Calculated properties

formula & symmetry & theory & result \\
\hline
Rb2CdSnTe4 & I-42m & r2SCAN+rVV10 & volume of the unit cell 573.8 Å³; number of formula units Z 2 \\
TiTaSi4 & C2/m & PET-MAD-S 1.6 (machine-learned potential) & volume of the unit cell (24 atoms) 344.3 Å³; volume per atom 14.34 Å³ \\
Y4AlZn5 & Amm2 & r2SCAN & volume of the unit cell (Z = 2) 431.4 Å³ \\
TiCuAl & P3m1 & PBEsol & volume of the unit cell 43.24 Å³; number of atoms in the cell 3 \\